DFT results

Within r2SCAN+rVV10, BaAgMgCl6 [C2] is found to have an electron mass (along b) of 6.4 m_e and an electron mass (normal to the bc plane) of 10 m_e.
Within DFT (r2SCAN), NaTm(CO₃)₂ [C2/c, #15] is found to have an electron mass (along b) of 0.97 m_e, an electron mass (at 19° from [101]) of 1.0 m_e and an electron mass (at 14° from [10−1]) of 1.6 m_e.
CaMnI₄ [C2/m, #12] was studied in r2SCAN+U+rVV10, where its electron mass (along b) equals 0.55 m_e, its electron mass (at 3° from c) equals 2.8 m_e and its electron mass (at 3° from the normal to the bc plane) equals 26 m_e.
Within DFT (r2SCAN), CaTe₂O₅ [P2₁/c, #14] is found to have an electron mass (at 5° from [101]) of 0.69 m_e, an electron mass (along b) of 0.89 m_e and an electron mass (at 5° from [10−1]) of 2.3 m_e.
Within DFT (r2SCAN), CaPdF₅ [C2/c, #15] is found to have an electron mass (along b) of 1.4 m_e, an electron mass (at 7° from the normal to the bc plane) of 5.5 m_e and an electron mass (at 7° from c) of 9.2 m_e.
Tl₂ReI₂Cl₄ [C2/m, #12] was studied in r2SCAN+rVV10, where its electron mass (along c) equals 4.2 m_e, its electron mass (along b) equals 5.3 m_e and its electron mass (normal to the bc plane) equals 13 m_e.
Within r2SCAN+rVV10, KBr₂F₈ [C2/m, #12] is found to have an electron mass (at 2° from c) of 2.0 m_e, an electron mass (at 2° from the normal to the bc plane) of 36 m_e and an electron mass (along b) of 38 m_e.
Ca₂AlTiSi₂O₉F [P1, #1] was studied in DFT (r2SCAN), where its electron mass (along b) equals 1.5 m_e.
Within r2SCAN+rVV10, C₅H₂F₂N₂O₃ [P2₁/c, #14] is found to have an electron mass (at 6° from a) of 2.2 m_e, an electron mass (along b) of 3.1 m_e and an electron mass (at 6° from the normal to the ab plane) of 14 m_e.
Within r2SCAN+rVV10, SrCa2Bi2 [P-3m1] is found to have an electron mass (in the ab plane) of 0.55 m_e and an electron mass (along c) of 1.1 m_e.
Fr₂GeP₂ [Ibam, #72] was studied in r2SCAN+rVV10, where its electron mass (along c) equals 0.43 m_e, its electron mass (along a) equals 0.91 m_e and its electron mass (along b) equals 1.3 m_e.
Ca₂PtIrO₆ [C2/m, #12] was studied in DFT (r2SCAN), where its electron mass (at 2° from the normal to the ab plane) equals 33 m_e and its electron mass (along b) equals 44 m_e.
C₁₃H₁₀ClNO₃S [P1̄, #2] was studied in r2SCAN+rVV10, where its electron mass (at 10° from [1−1−1]) equals 2.7 m_e, its electron mass (at 6° from [1−11]) equals 17 m_e and its electron mass (at 25° from [110]) equals 42 m_e.
Within r2SCAN+U, iseite (Mn₂Mo₃O₈) is found to have an electron mass (in the ab plane) of 6.4 m_e and an electron mass (along c) of 41 m_e.
MnSn2(BO3)2 [C2/m] was studied in r2SCAN+U+rVV10, where its electron mass (along b) equals 0.26 m_e, its electron mass (at 8° from [101]) equals 0.66 m_e and its electron mass (at 23° from [10−1]) equals 1.2 m_e.
Within r2SCAN+rVV10, FeTaTe2 [Cm] is found to have an electron mass (along b) of 0.66 m_e, an electron mass (at 5° from c) of 1.4 m_e and an electron mass (at 5° from the normal to the bc plane) of 2.6 m_e.
Within r2SCAN+rVV10, Cu₂BeSnTe₄ [I4̄, #82] is found to have an electron mass (in the ab plane) of 0.21 m_e and an electron mass (along c) of 0.25 m_e.
InSb₃Se₆ [P2₁/m, #11] was studied in r2SCAN+rVV10, where its electron mass (along b) equals 0.16 m_e, its electron mass (at 5° from c) equals 0.17 m_e and its electron mass (at 5° from the normal to the bc plane) equals 3.8 m_e.
GdY₃Fe₄O₁₂ [Pm, #6] was studied in r2SCAN+U, where its electron mass (along c) equals 2.4 m_e, its electron mass (along a) equals 6.3 m_e and its electron mass (along b) equals 8.0 m_e.
CaSn₂Br₆ [C2/m, #12] was studied in r2SCAN+rVV10, where its electron mass (along b) equals 0.30 m_e, its electron mass (at 9° from the normal to the bc plane) equals 0.85 m_e and its electron mass (at 9° from c) equals 1.8 m_e.
Cs₃Sb₂Br₃Cl₆ [P3̄m1, #164] was studied in r2SCAN+rVV10, where its electron mass (in the ab plane) equals 1.0 m_e and its electron mass (along c) equals 0.60 m_e.
YInSe3 [R3m] was studied in r2SCAN+rVV10, where its electron mass (in the ab plane) equals 0.20 m_e and its electron mass (along c) equals 0.23 m_e.
Within r2SCAN+rVV10, RbK₂UTe₄ [P2/m, #10] is found to have an electron mass (along b) of 1.2 m_e and an electron mass (at 5° from [101]) of 45 m_e.
Within r2SCAN+rVV10, Y₅GaS₉ [P1̄, #2] is found to have an electron mass (at 8° from a) of 0.51 m_e, an electron mass (at 13° from b) of 0.72 m_e and an electron mass (at 9° from the normal to the ab plane) of 1.0 m_e.